Calculated properties

C6H3N2Cl [P1, triclinic] / r2SCAN+D4 / net moment per formula unit: 0.00 μB
PtAu2ZrO5 [Pm] / r²SCAN / net magnetic moment: 0.19 μB per formula unit
Al16O23 [P1, triclinic] / r2SCAN+rVV10 / total spin moment: 0.00 μB per formula unit
Pd4Pt2B [Fddd] / r²SCAN / magnetic moment per formula unit: 0.00 μB
EuAu [Pnma, orthorhombic] / r²SCAN / total spin moment: 7.23 μB per formula unit
SrMgSiSe4 [I-4, tetragonal] / GGA-PBE / magnetic moment: 0.00 μB/formula unit
Cs2RuO3 [P-62c, hexagonal] / r²SCAN / net moment per formula unit: 0.00 μB
MnPt6Si [P4/mmm, tetragonal] / GGA-PBE (remark: not the ground state) / net moment per formula unit: 0.00 μB
MnFeAl2 [I4/mmm, tetragonal] / r²SCAN / net magnetic moment: 0.00 μB per formula unit
Pt2AlO6 [P42/mnm] / r²SCAN (remark: the magnetic order is undecided) / net magnetic moment: 0.70 μB/formula unit
kagome-staircase Ni3V2O8 / r2SCAN+U (remark: the magnetic order is undecided) / magnetic moment: 2.00 μB/formula unit
Y3Al [Pm-3m, cubic] / r²SCAN / magnetic moment: 1.43 μB/formula unit
Cr2GeC MAX phase / B3LYP (remark: in its own antiferromagnetic order) / magnetic moment: 0.00 μB/formula unit
KBaPt3Sb3 [P-6, hexagonal] / r2SCAN+rVV10 / magnetic moment per formula unit: 0.00 μB
LaGa2P3 [Pc, monoclinic] / r2SCAN+rVV10 / total spin moment: 0.00 μB per formula unit
Li4Co3Mn(PO4)4 [Pm, monoclinic] / r2SCAN+U / total magnetic moment per formula unit: 2.00 μB